compound; symmetry; functional; result
Cs2TlVSe4; I-42m; r2SCAN+rVV10 shifted to the HSE06 gap; "static refractive index n(0) 2.44; electronic contribution to the dielectric constant 5.95; n(589 nm) 2.86; birefringence in the long-wavelength limit 0.469; birefringence Δn at 589 nm 0.942; direct-transition absorption onset at α = 1 × 10⁴ cm⁻¹ 2.45 eV"
K2Zn3SnP4; Cm; r2SCAN shifted to the HSE06 gap; "static refractive index n(0) 2.84; electronic contribution to the dielectric constant 8.09; n(589 nm) 3.11; birefringence in the long-wavelength limit 0.311; birefringence Δn at 589 nm 0.364; direct-transition absorption onset at α = 1 × 10⁴ cm⁻¹ 1.71 eV"
NaUI4Cl2; C2; r2SCAN+U shifted to the HSE06 gap; "static refractive index n(0) 2.07; electronic contribution to the dielectric constant 4.30; n(589 nm) 2.57; birefringence in the long-wavelength limit 0.128; birefringence Δn at 589 nm 0.175; direct-transition absorption onset at α = 1 × 10⁴ cm⁻¹ 1.98 eV"
Na2Pb3Cl8; C2/m; r2SCAN+rVV10 shifted to the HSE06 gap; "static refractive index n(0) 1.90; electronic contribution to the dielectric constant 3.61; n(589 nm) 1.96; birefringence in the long-wavelength limit 0.016; birefringence Δn at 589 nm 0.018; Abbe number 23"